Within r²SCAN, tetragonal MnFeGe4 (space group P4/nbm) is found to have a net moment per formula unit of 4.09 μB.

monoclinic NbMn2P12 (space group C2/c) was studied in r²SCAN, where its total magnetic moment per formula unit equals 0.00 μB.

KNa2Au3Se3 (space group P21/m) was studied in r²SCAN, where its total magnetic moment equals 0.00 μB per formula unit.

calcite-type iron(II) carbonate was studied in r²SCAN (remark: in its own antiferromagnetic order), where its total spin moment equals 0.00 μB per formula unit.